Calculated properties

crystal	space group	case	method	remark	result
double perovskite Ba2YSbO6	-	Ba-site vacancy (V_Ba), in the growth that favours it most	r2SCAN with HSE06 band edges	further charges may be stable	formation energy at the VBM for charge state +2 4.62 eV; formation energy at the VBM for charge state -1 4.71 eV; formation energy at the VBM for charge state -2 5.50 eV
stannite-type copper magnesium tin sulfide	-	Li dopant on a Mg site (Li_Mg), in the growth that favours it most	r2SCAN with HSE06 band edges	-	formation energy at the VBM for charge state 0 0.80 eV; formation energy at the VBM for charge state -1 0.91 eV
Ga3 O7 P1	R3m	F dopant on an O site (F_O), site 9b at 0.21 0.79 0.77, in the growth that favours it most	r2SCAN with HSE06 band edges	-	formation energy at the VBM for charge state +1 -2.90 eV; formation energy at the VBM for charge state 0 1.96 eV; formation energy at the VBM for charge state -1 6.82 eV
chalcopyrite copper thiogallate	-	S-site vacancy (V_S), in the growth that favours it most	r2SCAN with HSE06 band edges	-	formation energy at the VBM for charge state 0 1.60 eV; formation energy at the VBM for charge state -1 3.27 eV; formation energy at the VBM for charge state -2 5.21 eV
Ag2MgSiS4	I-4	Si vacancy, in the growth that favours it most	r2SCAN with HSE06 band edges	further charges may be stable	formation energy at the VBM for charge state +2 1.22 eV; formation energy at the VBM for charge state +1 2.02 eV; formation energy at the VBM for charge state 0 2.96 eV; formation energy at the VBM for charge state -2 5.30 eV; formation energy at the VBM for charge state -3 7.21 eV; formation energy at the VBM for charge state -4 9.75 eV
Er1 F1 Mo1 O4	P2_1/c	Er-site vacancy (V_Er), in the growth that favours it most	r2SCAN with HSE06 band edges	-	formation energy at the VBM for charge state +2 4.42 eV; formation energy at the VBM for charge state +1 5.07 eV; formation energy at the VBM for charge state 0 7.15 eV; formation energy at the VBM for charge state -1 8.54 eV; formation energy at the VBM for charge state -2 10.30 eV; formation energy at the VBM for charge state -3 12.62 eV
Cd1 S2 Zn1	Pmc2_1	Zn-site vacancy (V_Zn), in the growth that favours it most	r2SCAN with HSE06 band edges	further charges may be stable	formation energy at the VBM for charge state -2 4.35 eV
Ag1 Ba1 O9 P3	P2_12_12_1	F dopant on an O site (F_O), site 4a at 0.12 0.8 0.89, in the growth that favours it most	r2SCAN with HSE06 band edges	-	formation energy at the VBM for charge state +1 -0.67 eV; formation energy at the VBM for charge state 0 2.84 eV; formation energy at the VBM for charge state -1 4.64 eV